Calculated properties

Na2PbBr4 [Cmmm]
functional: r2SCAN+rVV10
distance to the convex hull: 25 meV atom⁻¹
cohesive energy per atom: 3.07 eV per atom
mass per unit volume: 4.49 g/cm3
E_form (SOC): -1.414 eV per atom

YNbCo2Sb2 [Pmn21]
functional: GW (G0W0 from r2SCAN)
theoretical direct band gap: 1.18 eV
quasiparticle weight at the valence band maximum: 0.69
Z factor at the conduction band edge: 0.70
theoretical energy gap including spin-orbit interaction: 1.06 eV
theoretical lowest direct bandgap including spin-orbit interaction: 1.18 eV

KMnBr4 [P-1]
functional: r2SCAN+U+rVV10
conduction-band effective mass: 1.30 m₀

monoclinic La2SiO5
functional: r2SCAN
K/G: 2.25
vl: 5.43 km s⁻¹
speed of sound (transverse waves): 2.87 km s⁻¹
average sound velocity: 3.21 km s⁻¹
ΘD: 390 K
theoretical minimum κL: 1.0 W/(m K)

AuSnAs2 [C2/m]
functional: r2SCAN
gold 5d occupation number per atom: 9.5
gold 5d band centre (filled states only, Fermi level at zero): -5.26 eV
tin 5s occupation number per atom: 1.7
tin 5s band centre (filled states only, Fermi level at zero): -6.91 eV
tin 5p occupation number per atom: 2.4
tin 5p band centre (filled states only, Fermi level at zero): -3.58 eV

CsNaHgF6 [P3m1]
functional: PET-MAD-S 1.6 (machine-learned potential)
wavenumber of the lowest-lying optical phonon at the Brillouin zone centre (negative if imaginary): -81.63 1/cm

TaVPt8 [Cmmm]
functional: optB88-vdW
remark: doubtful: it includes the strain energy of another functional's geometry
E_form: -0.34 eV per atom

C10H5F5Fe [P21/m], at 3 GPa
functional: rev-vdW-DF2
theoretical energy band gap: 2.78 eV